At the r²SCAN level, CaCo2Ga3 [Cmcm, no. 63] shows an energy above hull of 25 meV/atom, a cohesive energy of 3.68 eV/atom, a states at Fermi level of 0.52 per eV per atom, an unenhanced Sommerfeld coefficient of 7.32 mJ/(mol K²) and a density of 6.20 g/cm³.
At the r²SCAN level, Sr2Pt4SnSi3 [P-4m2, no. 115] shows an energy above hull of 59 meV/atom, a cohesive energy of 5.27 eV/atom, a states at Fermi level of 0.39 per eV per atom, an unenhanced Sommerfeld coefficient of 9.2 mJ/(mol K²), a density of 9.90 g/cm³ and a formation energy with spin-orbit coupling of -0.889 eV/atom.
According to r²SCAN, Ni8Ga2Al [Immm, no. 71] has an energy above hull of 106 meV/atom, a cohesive energy of 4.47 eV/atom, a states at Fermi level of 0.77 per eV per atom, an unenhanced Sommerfeld coefficient of 20.0 mJ/(mol K²) and a density of 8.20 g/cm³.
At the r²SCAN level, Sc2MnIr5B2 [P4/mbm, no. 127] shows an energy above hull of 0.0 meV/atom, a cohesive energy of 6.79 eV/atom, a states at Fermi level of 0.28 per eV per atom, an unenhanced Sommerfeld coefficient of 6.6 mJ/(mol K²), a density of 13.97 g/cm³ and a formation energy with spin-orbit coupling of -0.842 eV/atom.
At the r²SCAN level, Ba2AgAu [P2_1/m, no. 11] shows an energy above hull of 0.0 meV/atom, a cohesive energy of 3.12 eV/atom, a states at Fermi level of 0.63 per eV per atom, an unenhanced Sommerfeld coefficient of 5.92 mJ/(mol K²), a density of 6.91 g/cm³ and a formation energy with spin-orbit coupling of -0.526 eV/atom.
At the r²SCAN level, TaNb11 [Immm, no. 71] shows an energy above hull of 1 meV/atom, a cohesive energy of 6.56 eV/atom, a states at Fermi level of 1.34 per eV per atom, an unenhanced Sommerfeld coefficient of 37.9 mJ/(mol K²), a density of 9.23 g/cm³ and a formation energy with spin-orbit coupling of -0.001 eV/atom.
At the r²SCAN level, Sr2LaPtO6 [Fm-3m, no. 225] shows an energy above hull of 118 meV/atom, a cohesive energy of 5.34 eV/atom, a states at Fermi level of 0.40 per eV per atom, an unenhanced Sommerfeld coefficient of 9.4 mJ/(mol K²), a density of 6.58 g/cm³ and a formation energy with spin-orbit coupling of -2.339 eV/atom.
At the r²SCAN level, ScRu2In [Cm, no. 8] shows an energy above hull of 86 meV/atom, a cohesive energy of 5.05 eV/atom, a states at Fermi level of 0.43 per eV per atom, an unenhanced Sommerfeld coefficient of 4.08 mJ/(mol K²) and a density of 9.05 g/cm³.
According to r2SCAN+rVV10, Ba2AlBiSb [Pmmn, no. 59] has an energy above hull of 98 meV/atom, a cohesive energy of 3.60 eV/atom, a states at Fermi level of 0.30 per eV per atom, an unenhanced Sommerfeld coefficient of 3.50 mJ/(mol K²), a density of 5.54 g/cm³ and a formation energy with spin-orbit coupling of -0.885 eV/atom.
According to r²SCAN, Sc6CoSb2 [P-62m, no. 189] has an energy above hull of 11 meV/atom, a cohesive energy of 4.43 eV/atom, a states at Fermi level of 0.60 per eV per atom, an unenhanced Sommerfeld coefficient of 12.69 mJ/(mol K²), a density of 4.82 g/cm³ and a formation energy with spin-orbit coupling of -0.655 eV/atom.
According to r²SCAN, Hf5Ru6Al [Immm, no. 71] has an energy above hull of 0.0 meV/atom, a cohesive energy of 6.96 eV/atom, a states at Fermi level of 0.19 per eV per atom, an unenhanced Sommerfeld coefficient of 5.3 mJ/(mol K²), a density of 12.96 g/cm³ and a formation energy with spin-orbit coupling of -0.868 eV/atom.
According to r²SCAN, Sc5Zn3 [P4/mmm, no. 123] has an energy above hull of 35 meV/atom, a cohesive energy of 3.36 eV/atom, a states at Fermi level of 0.68 per eV per atom, an unenhanced Sommerfeld coefficient of 12.88 mJ/(mol K²) and a density of 4.32 g/cm³.